DFT results

DFT (r2SCAN) gives Eu3GaO6 (Cmc2_1) a net spin moment of 1.80 Bohr magnetons per atom.
DFT (r2SCAN) gives ScCoH4 (Cmcm) a net spin moment of 0.00 Bohr magnetons per atom.
DFT-LDA predicts that Th7Hg3 (P6_3mc) has a net spin moment of 0.00 Bohr magnetons per atom.
DFT (r2SCAN) predicts that delafossite AgInO2 (R-3m) has a net spin moment of 0.00 Bohr magnetons per atom.
DFT (r2SCAN) gives Hf2PbC (P6_3/mmc) a net spin moment of 0.00 Bohr magnetons per atom.
DFT (r2SCAN) predicts that KCo4Se4 (Cmmm) has a net spin moment of 0.00 Bohr magnetons per atom.
DFT (r2SCAN) gives MoCr2Si6 (I4/mmm) a net spin moment of 0.00 Bohr magnetons per atom.
r2SCAN+rVV10 gives GaBAs2 (I-42d) a net spin moment of 0.00 Bohr magnetons per atom.
optB86b-vdW gives PtTe2 (P-3m1) a net spin moment of 0.00 Bohr magnetons per atom.
DFT (r2SCAN) predicts that Li2LaSb (Fm-3m) has a net spin moment of 0.00 Bohr magnetons per atom.
r2SCAN+rVV10 gives MnSbTe2I (P3m1) a net spin moment of 0.00 Bohr magnetons per atom.
r2SCAN+rVV10 predicts that BaCdBiP (P4/nmm) has a net spin moment of 0.00 Bohr magnetons per atom.